[r2SCAN meta-GGA] Sc6RuPt5 in Cmmm: average QTAIM atomic volume of Sc = 10.0 Å^3, average QTAIM atomic volume of Ru = 22.8 Å^3, average QTAIM atomic volume of Pt = 25.3 Å^3
[r2SCAN meta-GGA] NaLiZn2F6 in C2/c: average QTAIM atomic volume of Na = 8.6 Å^3, average QTAIM atomic volume of Li = 3.0 Å^3, average QTAIM atomic volume of Zn = 10.7 Å^3, average QTAIM atomic volume of F = 16.8 Å^3